DFT results

tetragonal MnZn2CoSe4 (P-42m) by GGA-PBEsol (remark: doubtful) => unit-cell volume (8 atoms) 169.6 Å³
hexagonal CsZnAs (P63/mmc) by LDA => unit-cell volume 171.2 Å³, number of atoms in the cell 6
Cu3Au-type TaIr3 by r²SCAN => unit-cell volume 59.54 Å³, number of atoms in the cell 4
hexagonal Ni6BiSb5 (P-62m) by r²SCAN => unit-cell volume (Z = 1) 209.9 Å³